First-principles data

With r2SCAN meta-GGA, we obtain for Ir4CaSr (space group #164) a magnetic moment per formula unit of 0.00 μB. Calculations on CsK2Np3S8 (space group Pc) with r²SCAN+rVV10 yield a magnetic moment of 8.00 μB/formula unit. With r2SCAN meta-GGA, we obtain for TcTaSn15Zr7O48 (space group #1) (remark: the magnetic order is undecided) a magnetic moment of 4.00 μB/formula unit. With r²SCAN+U+rVV10, we obtain for MnRe2O8 (space group C2/m) a net moment per formula unit of 0.00 μB. With r²SCAN+rVV10, we obtain for PuCa4Se5 (space group #139) a total magnetic moment of 0.00 μB/formula unit. Calculations on BiOsBa2O6 (space group #148) with r²SCAN+D3(BJ) (remark: not the ground state) yield a magnetic moment of 3.0 μB per formula unit. With r2SCAN meta-GGA, we obtain for Al4BeNa8Si7O24Cl2 (space group #81) a total magnetic moment of 0.00 μB per formula unit. With HSEsol, we obtain for NbBi7Si8O28 (space group #1) a total spin moment per formula unit of 2.00 μB. Calculations on Au3PO4 (space group #15) with r2SCAN meta-GGA yield a magnetic moment of 0.00 μB/formula unit. With r2SCAN meta-GGA, we obtain for Zr2Si (space group #140) a total magnetic moment of 0.00 μB per formula unit. With rev-vdW-DF2, we obtain for Fe3Ir4Co (space group #139) (remark: another spin order may be lower) a magnetic moment per formula unit of 5.91 μB. With r²SCAN+rVV10, we obtain for Fe3Pt2Co3 (space group #166) a net magnetic moment per f.u. of 15.98 μB. Calculations on PbAg2GeS4 (space group #40) with r2SCAN meta-GGA yield a magnetic moment per formula unit of 0.00 μB. Calculations on VMoO5F (space group P31m) with r²SCAN+U yield a magnetic moment of 0.00 μB/formula unit. With r2SCAN meta-GGA, we obtain for TiTa2Se4 (space group C2/m) (remark: the magnetic order is undecided) a net magnetic moment per f.u. of 1.34 μB. With r²SCAN+D4, we obtain for CO2Cl2 (space group #12) a magnetic moment of 0.00 μB/formula unit. Calculations on FeCr4Nb5 (space group #123) with HSE06 hybrid DFT yield a total spin moment per formula unit of 3.52 μB. With r2SCAN meta-GGA, we obtain for AlCoMn (space group #136) a magnetic moment per formula unit of 0.00 μB. With r2SCAN meta-GGA, we obtain for NbW2CoB3 (space group Cmcm) (remark: the magnetic order is undecided) a total spin moment of 0.35 μB/formula unit. With DFT (PBE), we obtain for Co2Fe4Mo6B (space group #227) (remark: another spin order may be lower) a net moment per formula unit of 1.03 μB. With r2SCAN meta-GGA, we obtain for AlSc23Ba24O60 (space group #6) a net magnetic moment per f.u. of 0.00 μB. With r2SCAN meta-GGA, we obtain for Mg4BaSi2 (space group #136) a magnetic moment of 0.00 μB/formula unit. With r²SCAN+rVV10, we obtain for Ca2SrN2 (space group #164) a magnetic moment of 0.00 μB per formula unit. Calculations on Ti2Cu2GeO8 (space group #12) with r²SCAN+U yield a total magnetic moment of 0.00 μB per formula unit. Calculations on AlGa3O6 (space group #2) with HSE06 hybrid DFT yield a net moment per formula unit of 0.00 μB. Calculations on Co3In2O8 (space group C2/m) with HISS yield a magnetic moment of 1.00 μB/formula unit. Calculations on VIr (space group Pm-3m) with WC yield a net moment of 1.55 μB/formula unit. Calculations on gamma′-Fe4N (space group Pm-3m) with MS2 yield a total spin moment per formula unit of 10.4 μB. Calculations on NiFe2W (space group #123) with DFT (PBEsol) yield a net magnetic moment of 1.60 μB per formula unit. With r²SCAN+rVV10, we obtain for Li7Ga9S16 (space group P1) a net magnetic moment per f.u. of 0.00 μB. With r2SCAN meta-GGA, we obtain for Cs2Na3(CN2)2(N3) (space group Fmmm) a total spin moment of 0.00 μB per formula unit. With r²SCAN+rVV10, we obtain for NbI2Cl3 (space group #31) a total magnetic moment of 0.00 μB/formula unit.